DFT-r2SCAN gives trigonal ZrSi$_{3}$C$_{2}$Ge$_{2}$ (space group P3m1) a volume of the conventional unit cell (Z = 1) of 121.3 Å³. DFT-r2SCAN gives monoclinic Ga$_{7}$Ge$_{5}$ (space group Cm) a volume of the conventional unit cell (24 atoms) of 441.3 Å³ and a volume per atom of 18.39 Å³. DFT-r2SCAN predicts that tetragonal Sc$_{3}$Pt$_{2}$In (space group P4/mmm) has a volume of the conventional unit cell (6 atoms) of 116.2 Å³. DFT-r2SCAN gives Ti2VMo2 (space group R-3m) a volume of the conventional unit cell (hexagonal axes, Z = 3) of 231.2 Å³ and a volume per atom of 15.41 Å³. GFN1-xTB (tight binding) gives anti-CdI2-type Ti2O (space group P-3m1) a volume of the conventional unit cell of 37.58 Å³, a number of atoms in the cell of 3 and a volume per atom of 12.53 Å³. r²SCAN+rVV10 predicts that tetragonal PbZrSi$_{2}$O$_{8}$ (space group I$\bar{4}$) has a volume of the conventional unit cell (Z = 2) of 244.1 Å³ and a volume per atom of 10.17 Å³. DFT-PBEsol predicts that orthorhombic SrCaAuN (space group Cmcm) has a volume of the conventional unit cell of 335.8 Å³ and a number of atoms in the cell of 16. SevenNet-l3i5 (machine-learned potential) predicts that LiS (space group P63/mmc) has a volume of the conventional unit cell (8 atoms) of 130.9 Å³. DFT-PBEsol predicts that hexagonal LaAgCuAl$_{3}$ (space group P$\bar{6}$m2) has a volume of the conventional unit cell (Z = 1) of 110.2 Å³ and a volume per atom of 18.37 Å³. DFT-r2SCAN predicts that hexagonal Al$_{2}$MoO$_{5}$ (space group P6$_{3}$/mmc) has a volume of the conventional unit cell of 185.0 Å³ and a number of formula units Z of 2. DFT-HSE06 gives orthorhombic lithium indium ditelluride (LiInTe$_{2}$) (space group Pnnm) a volume of the conventional unit cell of 218.5 Å³ and a number of formula units Z of 2. PBE+D3 gives tetragonal SnZnO$_{2}$ (space group P4mm) a volume of the conventional unit cell of 68.30 Å³ and a number of formula units Z of 1.